Computed values

Calculations on FeTiO3F (Cc, monoclinic) with r²SCAN+U yield a shear modulus of 81 GPa and a Young's modulus of 211 GPa.
With r²SCAN+U+rVV10, we obtain for Na2NiCl5 (P21/m) an energy above hull of 137 meV/atom and a density of 2.40 g/cm³.
With r²SCAN, we obtain for ZrGa2Al3 (C2/c, monoclinic) a plasma frequency of 4.35 eV, a rms Fermi velocity of 6.22 ×10⁵ m/s, a resistivity times mean free path of 18.1 ×10⁻¹⁶ Ω m², a lowest plasma frequency of 3.75 eV, a highest plasma frequency of 5.18 eV and a resistivity times mean free path along best axis of 13.8 ×10⁻¹⁶ Ω m².
With r²SCAN, we obtain for CaZrPt2 (P4/mmm, tetragonal) a density of 10.66 g/cm³, a mean distance to the nearest neighbour of 2.898 Å, a lattice constant a of 3.366 Å, a lattice constant c of 7.170 Å and a mean distance from the Pt site to its 13 nearest neighbours of 3.104 Å.
With r²SCAN+rVV10, we obtain for InNbO4(010) covered by LiPb(01-12) (remark: this method failed a lab check: work of separation) a work of separation of 1.19 J/m².
Calculations on Mg6TiO8 (Fm-3m, cubic) (uniaxial strain ∥ [001]: +2%, transverse dimensions constant) with MS1 (remark: doubtful) yield an electron effective mass of 3.08 m_e.
With MGGAC, we obtain for Ca2SnO4 (I4/mmm) a hole mass (harmonic mean over directions) of 1.323 m_e.
With r²SCAN, we obtain for TiTaCo2 (P4/mmm, tetragonal) a resistivity times mean free path along worst axis of 13.0 ×10⁻¹⁶ Ω m² and a spin polarisation of current of 34 %.